Computed values

With r2SCAN+U, we obtain for triclinic RbCo(SO$_{4}$)$_{2}$ (space group P$\bar{1}$, triclinic) a Néel transition temperature of 13 K, a T$_{ord}$ (mean field) of 34 K, a Weiss constant θ of -28 K, a width of the magnon spectrum of 4.8 meV and a largest spin-wave velocity of 2.8 km/s.

With DFT-r2SCAN, we obtain for hexagonal Y$_{3}$Pt$_{2}$In$_{3}$ (space group P$\bar{6}$2m, hexagonal) a shear modulus of 38.2 GPa, a Young's modulus (Y) of 100 GPa, a Poisson ratio (ν) of 0.31, a ρ of 8.92 g/cm^3, an incompressibility K of 87.7 GPa and an A$_{U}$ of 0.45.

Calculations on monoclinic Cu$_{2}$ZnSnTeSe$_{3}$ (space group Cm, monoclinic) with HSEsol yield a volume of 23.9 A^3/atom.

Calculations on tetragonal CaPdGa$_{5}$ (space group P4/mmm, tetragonal) with DFT-r2SCAN yield a CIELAB lightness L* of 88, a CIE a* of -3, a CIELAB yellow-blue coordinate b* of 5 and a chroma (C*$_{ab}$) of 6.

Calculations on orthorhombic V$_{3}$CP (space group Cmcm, orthorhombic) with DFT-PBEsol yield a formation energy per atom of -0.80 eV per atom.

Calculations on tetragonal TaRhPd (space group I4mm, tetragonal) with DFT-r2SCAN yield an average atomic basin volume of tantalum from Bader analysis of 12.8 Å^3, an average atomic basin volume of rhodium from Bader analysis of 17.0 Å^3 and an average atomic basin volume of palladium from Bader analysis of 16.8 Å^3.

Calculations on tetragonal AgGa$_{5}$Te$_{8}$ (space group P$\bar{4}$2m, tetragonal) with r2SCAN+rVV10 yield a minimum gallium–tellurium bond distance d$_{min}$ of 2.60 Å and a minimum silver–tellurium bond distance d$_{min}$ of 2.75 Å.

With DFT-r2SCAN, we obtain for 10H-carborundum (space group P3m1, trigonal) (under 8 GPa) a lowest Γ-point phonon frequency excluding acoustic modes (imaginary reported as negative) of 94.61 1/cm, an orientationally averaged electronic relative permittivity ε$_{r}$,∞ of 6.534, a static refractive index n(0) averaged over directions of 2.556 and a Δn (n$_{e}$ − n$_{o}$) of 0.044. Measurements on SiC (6H, P63mc) at ambient pressure find a refractive index of 2.53 (at 2431 nm, interference). Measurements on SiC (phase not stated) at ambient pressure find an electronic permittivity of 6.7 (approximate) and a size of the birefringence of 0.043 (single crystal, at 589 nm).

With DFT-r2SCAN, we obtain for orthorhombic ZnBeO$_{2}$ (space group Pmc2$_{1}$, orthorhombic) a magnetization M of 0.00 μB/atom.

With DFT-r2SCAN, we obtain for orthorhombic Ti$_{2}$TaNb$_{2}$B$_{6}$ (space group Cmmm, orthorhombic) an elastic stiffness constant C$_{44}$ of 228 GPa, an elastic stiffness constant C$_{55}$ of 265 GPa and an elastic stiffness constant C$_{66}$ of 215 GPa.

Calculations on vacancy-mediated F diffusion on the N sublattice in rock salt titanium mononitride with DFT-r2SCAN yield a migration barrier for 3D percolation of 2.72 eV and a highest saddle-point energy for solute jumps of 1.84 eV.

With r2SCAN+SOC, we obtain for neutral Zr on the Pd site (site 2 of 5) in tetragonal Sc$_{3}$ZrPd$_{12}$ (space group P4/mmm, tetragonal) (supercell size: 32 atoms) an electronic density of states near the Fermi level (within about 0.4 eV) of 0.457 states/eV per atom.